Simulation summary

When CeCmV₂O₈ [I-4m2, No. 119] is calculated with r²SCAN+U, the electrons per atom (filled shells, Ce 5d) is 1.1, the band centre from the valence band top (filled shells, Ce 5d) is -5.47 eV, the electrons per atom (filled shells, Ce 4f) is 1.2, the band centre from the valence band top (filled shells, Ce 4f) is -0.39 eV, the electrons per atom (filled shells, Cm 6d) is 1.1 and the band centre from the valence band top (filled shells, Cm 6d) is -5.46 eV.
When scandium digermanide [I4₁/amd, No. 141] is calculated with DFT-r2SCAN, the electrons per atom (filled shells, Sc 3d) is 2.0, the band centre from the Fermi level (filled shells, Sc 3d) is -1.93 eV, the electrons per atom (filled shells, Ge 4s) is 1.4, the band centre from the Fermi level (filled shells, Ge 4s) is -8.31 eV, the electrons per atom (filled shells, Ge 4p) is 2.8 and the band centre from the Fermi level (filled shells, Ge 4p) is -3.03 eV.
When La6Pd13Cd4 [Im-3m] is calculated with DFT-r2SCAN, the electrons per atom (filled shells, Cd 4d) is 9.9 and the band centre from the Fermi level (filled shells, Cd 4d) is -9.15 eV.
We ran DFT-r2SCAN on NaAgGeF6 [P-31c] and found that its electrons per atom (filled shells, F 2p) is 5.6 and its band centre from the valence band top (filled shells, F 2p) is -4.10 eV.
When TiPTe [Immm] is calculated with DFT-r2SCAN, the electrons per atom (filled shells, Ti 3d) is 2.9, the band centre from the Fermi level (filled shells, Ti 3d) is -2.28 eV, the electrons per atom (filled shells, P 3p) is 3.6, the band centre from the Fermi level (filled shells, P 3p) is -3.66 eV, the electrons per atom (filled shells, Te 5s) is 1.8 and the band centre from the Fermi level (filled shells, Te 5s) is -11.49 eV.
When Rh₂HfSn [I4/mmm, No. 139] is calculated with DFT-r2SCAN, the electrons per atom (filled shells, Rh 4d) is 8.4, the band centre from the Fermi level (filled shells, Rh 4d) is -3.16 eV, the electrons per atom (filled shells, Hf 5d) is 2.9, the band centre from the Fermi level (filled shells, Hf 5d) is -3.41 eV, the electrons per atom (filled shells, Sn 5s) is 1.2 and the band centre from the Fermi level (filled shells, Sn 5s) is -9.04 eV.
When PdCrSbO6 [P42nm] is calculated with r²SCAN+U, the electrons per atom (filled shells, Pd 4d) is 7.8, the band centre from the valence band top (filled shells, Pd 4d) is -4.31 eV, the electrons per atom (filled shells, Cr 3d) is 4.0, the band centre from the valence band top (filled shells, Cr 3d) is -2.38 eV, the electrons per atom (filled shells, Sb 5s) is 0.7 and the band centre from the valence band top (filled shells, Sb 5s) is -8.96 eV.
When CuNbO3Cl [P-1] is calculated with r²SCAN+U, the electrons per atom (filled shells, Cl 3p) is 5.5 and the band centre from the valence band top (filled shells, Cl 3p) is -2.03 eV.
We ran DFT-r2SCAN on MnFe₃Al₂ [Cmmm, No. 65] and found that its electrons per atom (filled shells, Mn 3d) is 5.8, its band centre from the Fermi level (filled shells, Mn 3d) is -2.26 eV, its electrons per atom (filled shells, Fe 3d) is 6.8, its band centre from the Fermi level (filled shells, Fe 3d) is -2.61 eV, its electrons per atom (filled shells, Al 3p) is 2.5 and its band centre from the Fermi level (filled shells, Al 3p) is -3.96 eV.
When LiAcCd₂O₄ [Cmcm, No. 63] is calculated with DFT-r2SCAN, the electrons per atom (filled shells, O 2p) is 5.1 and the band centre from the valence band top (filled shells, O 2p) is -1.85 eV.
When Ca₃CuZn₂ [Pnma, No. 62] is calculated with DFT-r2SCAN, the electrons per atom (filled shells, Cu 3d) is 9.9, the band centre from the Fermi level (filled shells, Cu 3d) is -3.16 eV, the electrons per atom (filled shells, Zn 3d) is 10 and the band centre from the Fermi level (filled shells, Zn 3d) is -7.35 eV.
When Gd₂Sc₂Ga₂O [I4/mmm, No. 139] is calculated with DFT-r2SCAN, the electrons per atom (filled shells, Ga 4s) is 1.2, the band centre from the Fermi level (filled shells, Ga 4s) is -6.11 eV, the electrons per atom (filled shells, Ga 4p) is 2.6, the band centre from the Fermi level (filled shells, Ga 4p) is -1.38 eV, the electrons per atom (filled shells, O 2p) is 4.9 and the band centre from the Fermi level (filled shells, O 2p) is -6.25 eV.
We ran r²SCAN+rVV10 on Sb₃O₄F [Cc, No. 9] and found that its electrons per atom (filled shells, Sb 5s) is 1.5, its band centre from the valence band top (filled shells, Sb 5s) is -6.04 eV, its electrons per atom (filled shells, Sb 5p) is 1.5, its band centre from the valence band top (filled shells, Sb 5p) is -3.73 eV, its electrons per atom (filled shells, O 2p) is 5.0 and its band centre from the valence band top (filled shells, O 2p) is -3.35 eV.
We ran DFT-r2SCAN on Mg₂RhPd [Fm-3m, No. 225] and found that its electrons per atom (filled shells, Rh 4d) is 9.0, its band centre from the Fermi level (filled shells, Rh 4d) is -1.70 eV, its electrons per atom (filled shells, Pd 4d) is 9.6 and its band centre from the Fermi level (filled shells, Pd 4d) is -3.02 eV.
When BaCuO₂Br [Cmcm, No. 63] is calculated with DFT-r2SCAN, the electrons per atom (filled shells, Ba 5p) is 5.9, the band centre from the valence band top (filled shells, Ba 5p) is -10.95 eV, the electrons per atom (filled shells, Cu 3d) is 9.0, the band centre from the valence band top (filled shells, Cu 3d) is -3.05 eV, the electrons per atom (filled shells, O 2p) is 5.1 and the band centre from the valence band top (filled shells, O 2p) is -2.68 eV.
When FeSbSe [P2₁/c, No. 14] is calculated with DFT-r2SCAN, the electrons per atom (filled shells, Fe 3d) is 7.1, the band centre from the valence band top (filled shells, Fe 3d) is -1.27 eV, the electrons per atom (filled shells, Sb 5s) is 1.7, the band centre from the valence band top (filled shells, Sb 5s) is -9.08 eV, the electrons per atom (filled shells, Sb 5p) is 3.2 and the band centre from the valence band top (filled shells, Sb 5p) is -3.13 eV.
We ran DFT-r2SCAN on Cu₄Te₃S [Pmn2₁, No. 31] and found that its electrons per atom (filled shells, S 3p) is 4.9 and its band centre from the Fermi level (filled shells, S 3p) is -3.75 eV.
When Ti6Ni5Ga [P-1] is calculated with DFT-r2SCAN, the electrons per atom (filled shells, Ti 3d) is 2.9, the band centre from the Fermi level (filled shells, Ti 3d) is -2.00 eV, the electrons per atom (filled shells, Ni 3d) is 8.8, the band centre from the Fermi level (filled shells, Ni 3d) is -2.44 eV, the electrons per atom (filled shells, Ga 4s) is 1.3 and the band centre from the Fermi level (filled shells, Ga 4s) is -7.19 eV.
When cesium calcium orthophosphate [P2₁/m, No. 11] is calculated with DFT-r2SCAN, the electrons per atom (filled shells, Cs 5p) is 5.9, the band centre from the valence band top (filled shells, Cs 5p) is -6.31 eV, the electrons per atom (filled shells, P 3p) is 1.1, the band centre from the valence band top (filled shells, P 3p) is -4.28 eV, the electrons per atom (filled shells, O 2p) is 5.1 and the band centre from the valence band top (filled shells, O 2p) is -2.03 eV.
We ran DFT-r2SCAN on β-Ni3Sb [Fm-3m] and found that its electrons per atom (filled shells, Ni 3d) is 9.0, its band centre from the Fermi level (filled shells, Ni 3d) is -1.87 eV, its electrons per atom (filled shells, Sb 5s) is 1.5, its band centre from the Fermi level (filled shells, Sb 5s) is -11.26 eV, its electrons per atom (filled shells, Sb 5p) is 3.7 and its band centre from the Fermi level (filled shells, Sb 5p) is -5.34 eV.
When LiCdInBr4 [P21/m] is calculated with r²SCAN+rVV10, the electrons per atom (filled shells, Cd 4d) is 10, the band centre from the valence band top (filled shells, Cd 4d) is -7.89 eV, the electrons per atom (filled shells, In 5s) is 1.9, the band centre from the valence band top (filled shells, In 5s) is -2.15 eV, the electrons per atom (filled shells, In 5p) is 0.8 and the electrons per atom (filled shells, Br 4p) is 5.6.
When LiTlPaCl₆ [P-31c, No. 163] is calculated with r²SCAN+rVV10, the electrons per atom (filled shells, Cl 3p) is 5.4 and the band centre from the valence band top (filled shells, Cl 3p) is -4.10 eV.
When C₁₆H₁₅NO₅ [P2₁, No. 4] is calculated with r²SCAN+rVV10, the electrons per atom (filled shells, C 2p) is 2.6, the band centre from the valence band top (filled shells, C 2p) is -5.51 eV, the electrons per atom (filled shells, H 1s) is 0.7, the band centre from the valence band top (filled shells, H 1s) is -6.15 eV, the electrons per atom (filled shells, O 2p) is 4.3 and the band centre from the valence band top (filled shells, O 2p) is -4.88 eV.
We ran DFT-r2SCAN on DyPd₂Ge₂ [I4/mmm, No. 139] and found that its electrons per atom (filled shells, Dy 5d) is 2.0, its band centre from the Fermi level (filled shells, Dy 5d) is -2.54 eV, its electrons per atom (filled shells, Pd 4d) is 9.3, its band centre from the Fermi level (filled shells, Pd 4d) is -3.60 eV, its electrons per atom (filled shells, Ge 4s) is 1.3 and its band centre from the Fermi level (filled shells, Ge 4s) is -9.38 eV.
When Ni7GeSb2P2 [I4/mmm] is calculated with DFT-r2SCAN, the electrons per atom (filled shells, Ni 3d) is 8.9, the band centre from the Fermi level (filled shells, Ni 3d) is -2.41 eV, the electrons per atom (filled shells, Ge 4s) is 1.5, the band centre from the Fermi level (filled shells, Ge 4s) is -10.07 eV, the electrons per atom (filled shells, Ge 4p) is 3.2 and the band centre from the Fermi level (filled shells, Ge 4p) is -4.96 eV.
When MnVF₅·2H₂O [Imma, No. 74] is calculated with r²SCAN+U, the electrons per atom (filled shells, H 1s) is 0.3, the band centre from the valence band top (filled shells, H 1s) is -8.36 eV, the electrons per atom (filled shells, F 2p) is 5.7 and the band centre from the valence band top (filled shells, F 2p) is -4.94 eV.
We ran r²SCAN+U on Ag₃Ni₃PtO₈ [C2/m, No. 12] and found that its electrons per atom (filled shells, Ag 4d) is 9.7, its band centre from the Fermi level (filled shells, Ag 4d) is -3.37 eV, its electrons per atom (filled shells, Ni 3d) is 8.1, its band centre from the Fermi level (filled shells, Ni 3d) is -3.37 eV, its electrons per atom (filled shells, Pt 5d) is 7.5 and its band centre from the Fermi level (filled shells, Pt 5d) is -4.11 eV.
When Ba₈MgIn₂ [C2/m, No. 12] is calculated with DFT-r2SCAN, the electrons per atom (filled shells, Ba 5p) is 6.0, the band centre from the Fermi level (filled shells, Ba 5p) is -14.55 eV, the electrons per atom (filled shells, In 5s) is 1.7, the band centre from the Fermi level (filled shells, In 5s) is -4.85 eV, the electrons per atom (filled shells, In 5p) is 3.7 and the band centre from the Fermi level (filled shells, In 5p) is -0.77 eV.
When Y₈CoAl₃ [P6₃mc, No. 186] is calculated with DFT-r2SCAN, the electrons per atom (filled shells, Y 4d) is 2.1, the band centre from the valence band top (filled shells, Y 4d) is -1.39 eV, the electrons per atom (filled shells, Co 3d) is 7.8, the band centre from the valence band top (filled shells, Co 3d) is -1.69 eV, the electrons per atom (filled shells, Al 3p) is 2.5 and the band centre from the valence band top (filled shells, Al 3p) is -1.59 eV.
When Mg₅Pt₆Zn [Cmmm, No. 65] is calculated with DFT-r2SCAN, the electrons per atom (filled shells, Pt 5d) is 9.4, the band centre from the Fermi level (filled shells, Pt 5d) is -3.29 eV, the electrons per atom (filled shells, Zn 3d) is 10 and the band centre from the Fermi level (filled shells, Zn 3d) is -7.32 eV.
When La₂Ir₄CuP₃ [P-4m2, No. 115] is calculated with DFT-r2SCAN, the electrons per atom (filled shells, Cu 3d) is 9.7, the band centre from the Fermi level (filled shells, Cu 3d) is -3.32 eV, the electrons per atom (filled shells, P 3p) is 3.5 and the band centre from the Fermi level (filled shells, P 3p) is -5.32 eV.
When Nd₃CuGeS₇ [P6₃, No. 173] is calculated with DFT-r2SCAN, the electrons per atom (filled shells, Nd 5d) is 1.8, the electrons per atom (filled shells, Cu 3d) is 9.7, the band centre from the valence band top (filled shells, Cu 3d) is -1.64 eV, the electrons per atom (filled shells, Ge 4s) is 1.2, the band centre from the valence band top (filled shells, Ge 4s) is -10.33 eV and the electrons per atom (filled shells, Ge 4p) is 2.2.